Calculations on amorphous Si58N42 at 2.717 g/cm³ with r2SCAN+rVV10 (remark: a learned potential made the glass; this method failed its lab check; its conductivities tend to be low) yield a diffuson thermal conductivity (Allen-Feldman) at 300 K of 1.04 W/(m·K) and a thermal diffusivity α at 300 K of 0.538 mm²/s.
Calculations on non-crystalline SiB₃C₁₆ (mass density 2.049 g cm⁻³) with r2SCAN+rVV10 (remark: a learned potential made the glass; this method failed its lab check; its conductivities tend to be low) yield a diffuson thermal conductivity (Allen-Feldman) at 300 K of 1.59 W/(m·K) and a thermal diffusivity α at 300 K of 0.928 mm²/s.
Calculations on non-crystalline Al-Zr-Hf-O (cation ratio Al:Zr:Hf = 63:27:10) with r2SCAN+rVV10 (remark: a learned potential made the glass; this method failed its lab check; its conductivities tend to be low) yield a diffuson thermal conductivity (Allen-Feldman) at 300 K of 1.12 W/(m·K) and a thermal diffusivity α at 300 K of 0.443 mm²/s.
Calculations on non-crystalline Ti-Ta-Zn-O (cation ratio Ti:Ta:Zn = 73:14:13) with r2SCAN+rVV10 (remark: a learned potential made the glass; this method failed its lab check; its conductivities tend to be low) yield a diffuson thermal conductivity (Allen-Feldman) at 300 K of 1.04 W/(m·K) and a thermal diffusivity α at 300 K of 0.396 mm²/s.
Calculations on non-crystalline Ti-Nb-Hf-O (cation ratio Ti:Nb:Hf = 69:19:12) with r2SCAN+rVV10 (remark: a learned potential made the glass; this method failed its lab check; its conductivities tend to be low) yield a diffuson thermal conductivity (Allen-Feldman) at 300 K of 1.03 W/(m·K) and a thermal diffusivity α at 300 K of 0.403 mm²/s.
With r2SCAN+rVV10, we obtain for non-crystalline Sr-doped SiO₂ (24 cation % Sr) (remark: a learned potential made the glass; this method failed its lab check; its conductivities tend to be low) a diffuson thermal conductivity (Allen-Feldman) at 300 K of 0.730 W/(m·K) and a thermal diffusivity α at 300 K of 0.404 mm²/s.
With r2SCAN+rVV10, we obtain for non-crystalline Sn-Zn-Ga-In-O (cation ratio Sn:Zn:Ga:In = 45:28:19:8) (remark: a learned potential made the glass; this method failed its lab check; its conductivities tend to be low) a diffuson thermal conductivity (Allen-Feldman) at 300 K of 0.802 W/(m·K) and a thermal diffusivity α at 300 K of 0.314 mm²/s.
Calculations on non-crystalline In₃₄.₄O₅₈.₆Zn₇ with r2SCAN+rVV10 (remark: a learned potential made the glass; this method failed its lab check; its conductivities tend to be low) yield a diffuson thermal conductivity (Allen-Feldman) at 300 K of 0.817 W/(m·K) and a thermal diffusivity α at 300 K of 0.321 mm²/s.
With r2SCAN+rVV10, we obtain for amorphous Al61Si39 oxide (remark: a learned potential made the glass; this method failed its lab check; its conductivities tend to be low) a diffuson thermal conductivity (Allen-Feldman) at 300 K of 1.13 W/(m·K) and a thermal diffusivity α at 300 K of 0.534 mm²/s.
Calculations on non-crystalline Y-doped TiO₂ (12 cation % Y) with r2SCAN+rVV10 (remark: a learned potential made the glass; this method failed its lab check; its conductivities tend to be low) yield a diffuson thermal conductivity (Allen-Feldman) at 300 K of 1.18 W/(m·K) and a thermal diffusivity α at 300 K of 0.444 mm²/s.
Calculations on non-crystalline Al-Zr-Ga-Ti-O (cation ratio Al:Zr:Ga:Ti = 39:39:17:5) with r2SCAN+rVV10 (remark: a learned potential made the glass; this method failed its lab check; its conductivities tend to be low) yield a diffuson thermal conductivity (Allen-Feldman) at 300 K of 1.06 W/(m·K) and a thermal diffusivity α at 300 K of 0.424 mm²/s.
With r2SCAN+rVV10, we obtain for non-crystalline Hf-doped Y₂O₃ (10 cation % Hf) (remark: a learned potential made the glass; this method failed its lab check; its conductivities tend to be low) a diffuson thermal conductivity (Allen-Feldman) at 300 K of 0.909 W/(m·K) and a thermal diffusivity α at 300 K of 0.394 mm²/s.